Within r2SCAN, W3Ti2N5 (Cm) is found to have a crystallographic density Dx of 12.07 g/cc, an E_coh per atom of 6.74 eV atom⁻¹ and a total density of states (TDOS) at EF of 0.25 per eV per atom.
Within r2SCAN, CaMg2Si2 (I4/mmm) is found to have a shear elastic modulus of 35.9 GPa, a Young's modulus (Y) of 89.5 GPa, a Poisson's ratio of 0.24, a crystallographic density Dx of 2.25 g/cc, an inverse volume compressibility of 57.9 GPa and a Ranganathan–Ostoja-Starzewski anisotropy index of 0.24.
Within r2SCAN, Zn5Au3 (C2/m) is found to have an unscreened free-electron (Drude) plasma energy of 5.32 eV, a lowest of the three principal unscreened plasma energies of 5.16 eV, a lowest plasmon energy of 11.56 eV, a localised surface plasmon Q factor (−ε1/ε2) for 633 nm light of 0.63, a percentage of solar radiation absorbed by an opaque slab of 26 % and a daylight transmittance of a 10 nm film of 12 %.
Within r2SCAN+rVV10, BI3 (P63/m) is found to have an upper limit of the phonon spectrum of 719 cm-1, a highest Γ-point LO phonon wavenumber of 714 cm-1, a phonon band centre of 194 cm-1, a first-moment Debye temperature of 372 K, a widest gap in the phonon density of states of 367 cm-1 and a zero-point vibrational energy (ZPVE) of 36.0 meV per atom.
Ni4Cu3YO12 (Im-3) was studied in r2SCAN+U, where its optical reflectivity R at 450 nm equals 29 %, its optical reflectivity R at 550 nm equals 28 %, its optical reflectivity R at 633 nm equals 31 % and its optical reflectivity R at 650 nm equals 31 %.
Within PBEsol, Hf2N2Se (P63/mmc) (+1.5% biaxial strain in the (0001) plane, other dimensions held) is found to have a lowest zone-center optical phonon frequency (negative if imaginary) of 50.00 cm-1.
Within r2SCAN, Bi2Ti8Te (C2/m) is found to have a main component Vzz of the EFG tensor at Bi of -7.43 ×10²¹ V/m², an EFG asymmetry parameter η at the Bi site of 0.69, an abs(CQ) for Bi of 75.8 MHz, a highest pure quadrupole resonance frequency of bismuth of 12.1 MHz, a main component Vzz of the EFG tensor at Te of 14.5 ×10²¹ V/m² and an EFG asymmetry parameter η at the Te site of 0.40.
Within r2SCAN, Rh2Ni3Ti4 (C2/m) is found to have a product of resistivity and electron mean free path along the least favourable axis of 22.3 ×10⁻¹⁶ Ω m² and a current spin polarization of -3 %.